Calculated properties

At the r2SCAN level, GaAs grown at 900 °C with anion share 0.7, incorporating 40% AlAs and 10^19.5 beryllium atoms per cm³ shows a log10 of the solid solubility limit in atoms/cm³ of 20.48 and a dopant supersaturation of -0.501 eV.